| Formula | Symmetry | Case | Method | Surface electron affinity [eV] |
|---|---|---|---|---|
| tetragonal H5MnRb3 (100) | I4/mcm | outermost layer Rb, subsurface 2 H, from the bulk band edges | HSE06 | -1.14 |
| H-lanthanum orthoborate (10-1) | P2_1/m | outermost layer 2 O, subsurface B, from the bulk band edges | HSE06 | 0.68 |